First-principles data

YbAl3AmO7 (space group Cmm2) was studied in r2SCAN meta-GGA, where its number of electrons in occupied 5d states per Yb atom equals 0.9, its EF-referenced center of mass of the occupied Yb 5d partial DOS equals -5.61 eV, its number of electrons in occupied 4f states per Yb atom equals 13.4, its EF-referenced center of mass of the occupied Yb 4f partial DOS equals -0.99 eV, its number of electrons in occupied 3p states per Al atom equals 0.7 and its EF-referenced center of mass of the occupied Al 3p partial DOS equals -6.43 eV.